Simulation summary

## KLa2OsO6 (space group P21/c)
r2SCAN results
cohesion energy calculated with SO coupling: 5.91 eV atom⁻¹

## YTaON₂ (space group Pnma)
r2SCAN results
cohesion energy calculated with SO coupling: 7.00 eV atom⁻¹

## Li₆OsN₄ (space group P4₂/nmc)
r2SCAN results
cohesion energy calculated with SO coupling: 3.82 eV atom⁻¹

## CaMg₂OsH₈ (space group P3̄m1)
r2SCAN results
cohesion energy calculated with SO coupling: 3.13 eV atom⁻¹